{"compound": "Ge2SSe", "space_group": "Pmc21", "method": "LDA", "unit cell volume (8 atoms) [Å³]": 164.0}
{"compound": "W2VMoSi8", "space_group": "P-1", "method": "PBE", "volume of the conventional unit cell (Z = 1) [Å³]": 162.3, "volume per atom [Å³]": 13.52}
{"compound": "RhAgRb₂H₆", "space_group": "No. 164", "method": "optB88-vdW", "cell volume V (Z = 1) [Å³]": 163.3}
{"compound": "AsSI", "space_group": "No. 14", "method": "r2SCAN+D4", "unit cell volume (Z = 4) [Å³]": 359.2}